Calculated properties

Task: estimate the r²SCAN result for LiTlPdO4 (space group Imma).
Answer: electron mass (along c) 0.59 m_e, electron mass (along b) 0.75 m_e and electron mass (along a) 0.90 m_e

Task: estimate the r²SCAN+rVV10 result for trigonal CaSrPCl (space group P3m1).
Answer: electron mass (in the ab plane) 0.63 m_e and electron mass (along c) 1.1 m_e

Task: estimate the r²SCAN+U result for triclinic Ti$_5$Sr$_5$O$_{13}$ (space group P-1).
Answer: electron mass (at 29° from [110]) 0.70 m_e, electron mass (at 16° from [011]) 1.2 m_e and electron mass (at 17° from [1−11]) 4.0 m_e

Task: estimate the r²SCAN result for K4SnSb2F14 (space group P-1).
Answer: electron mass (at 13° from a) 1.0 m_e, electron mass (at 13° from the normal to the ab plane) 1.3 m_e and electron mass (at 3° from the normal to the ac plane) 33 m_e

Task: estimate the r²SCAN result for monoclinic Y$_4$N$_2$Se$_2$S (space group C2/m).
Answer: electron mass (along b) 0.41 m_e, electron mass (at 9° from a) 2.0 m_e and electron mass (at 9° from the normal to the ab plane) 7.5 m_e

Task: estimate the r²SCAN+rVV10 result for La1 Rb1 S2 (space group R-3m).
Answer: electron mass (in the ab plane) 0.67 m_e and electron mass (along c) 0.68 m_e

Task: estimate the r²SCAN result for monoclinic RuNiS$_4$ (space group P2$_1$/c).
Answer: electron mass (along b) 1.5 m_e, electron mass (at 6° from the normal to the ab plane) 1.7 m_e and electron mass (at 6° from a) 3.0 m_e

Task: estimate the r²SCAN+U result for trigonal V$_2$MnRaLi$_2$O$_8$ (space group P-3).
Answer: electron mass (in the ab plane) 8.9 m_e and electron mass (along c) 20 m_e

Task: estimate the r²SCAN+rVV10 result for triclinic C$_{18}$H$_{16}$O$_4$ (space group P-1).
Answer: electron mass (at 19° from the normal to the bc plane) 3.2 m_e and electron mass (at 7° from c) 5.5 m_e

Task: estimate the r²SCAN result for monoclinic RbSrSiO$_4$H (space group P2$_1$).
Answer: electron mass (at 15° from c) 0.45 m_e, electron mass (along b) 0.46 m_e and electron mass (at 15° from the normal to the bc plane) 0.52 m_e

Task: estimate the r²SCAN result for monoclinic copper(II) tantalate (space group C2/m).
Answer: electron mass (at 19° from the normal to the ab plane) 2.7 m_e, electron mass (along b) 6.5 m_e and electron mass (at 19° from a) 31 m_e

Task: estimate the r²SCAN result for trigonal SnP$_3$O$_9$ (space group P312).
Answer: electron mass (in the ab plane) 1.3 m_e and electron mass (along c) 2.4 m_e

Q: What does r²SCAN give for tetragonal MnNa$_2$GeS$_4$ (space group I-4)?
A: The electron mass (in the ab plane) is 2.1 m_e and the electron mass (along c) is 5.3 m_e.

Task: estimate the r²SCAN result for rhombohedral AmMnLi$_3$N$_3$ (space group R-3).
Answer: electron mass (in the ab plane) 1.2 m_e and electron mass (along c) 8.8 m_e

Q: What does r²SCAN+rVV10 give for monoclinic BaGeS$_3$ (space group P2$_1$/c)?
A: The electron mass (at 3° from the normal to the bc plane) is 0.47 m_e, the electron mass (at 3° from c) is 1.3 m_e and the electron mass (along b) is 4.1 m_e.

Q: What does r²SCAN+rVV10 give for orthorhombic GaCa$_3$As$_3$ (space group Cmce)?
A: The electron mass (along b) is 0.41 m_e, the electron mass (along c) is 0.42 m_e and the electron mass (along a) is 0.73 m_e.

Task: estimate the r²SCAN+rVV10 result for MgBr2·2H2O (space group C2/m).
Answer: electron mass (at 19° from [101]) 0.33 m_e, electron mass (along b) 0.35 m_e and electron mass (at 18° from [10−1]) 0.38 m_e

Q: What does r²SCAN give for Ba2HfOS3 (space group Immm)?
A: The electron mass (along c) is 0.39 m_e, the electron mass (along b) is 0.62 m_e and the electron mass (along a) is 1.9 m_e.

Task: estimate the r²SCAN+rVV10 result for monoclinic PbRb$_2$Cl$_4$F$_2$ (space group C2/m).
Answer: electron mass (along b) 0.54 m_e, electron mass (at 7° from a) 1.5 m_e and electron mass (at 7° from the normal to the ab plane) 3.9 m_e

Task: estimate the r²SCAN result for monoclinic Cr$_4$GdRb$_5$O$_{16}$ (space group P2/m).
Answer: electron mass (along b) 3.3 m_e, electron mass (at 10° from a) 8.8 m_e and electron mass (at 10° from the normal to the ab plane) 26 m_e

Q: What does r²SCAN+rVV10 give for triclinic C$_8$H$_{15}$ClN$_2$O (space group P-1)?
A: The electron mass (at 4° from [111]) is 4.2 m_e, the electron mass (at 17° from [10−1]) is 5.7 m_e and the electron mass (at 15° from [1−10]) is 17 m_e.

Q: What does r²SCAN+rVV10 give for rhombohedral Au$_3$Rb$_2$CsP$_2$ (space group R-3m)?
A: The electron mass (in the ab plane) is 0.32 m_e and the electron mass (along c) is 0.41 m_e.

Q: What does r²SCAN+U give for Sn3MoF9 (space group Cc)?
A: The electron mass (along b) is 0.64 m_e, the electron mass (at 3° from c) is 2.8 m_e and the electron mass (at 3° from the normal to the bc plane) is 25 m_e.

Task: estimate the r²SCAN+rVV10 result for PuBr4 (space group C2/m).
Answer: electron mass (along b) 12 m_e, electron mass (at 18° from a) 36 m_e and electron mass (at 18° from the normal to the ab plane) 37 m_e